DFT results

Cd2 F5 K1 [Immm], H_i^{0}, 32-atom simulation cell, with respect to the elemental phases; r2SCAN+rVV10; ΔEf: 1.56 eV
In3Al2GaSb6 [P31m], -0.75% biaxial strain in the (0001) plane; SevenNet-0 (machine-learned potential); minimum optical phonon frequency ω_min at the Γ point (imaginary modes negative): 42.82 cm⁻¹
Ag1 Cu1 F4 [I4/mcm]; r2SCAN shifted to the HSE06 gap; long-wavelength refractive index: 2.79; high-frequency dielectric constant: 7.79; refractive index n (λ = 589 nm): 3.23; long-wavelength refractive-index anisotropy: 0.563; 589 nm birefringence: 0.220; threshold energy for direct absorption of 1 per micrometer: 1.27 eV
Cu1 Ni1 Ti4 [P4/mmm], P = 8 GPa; DFT (r2SCAN); N(E) within ~0.2 eV of EF: 0.579 states/eV per atom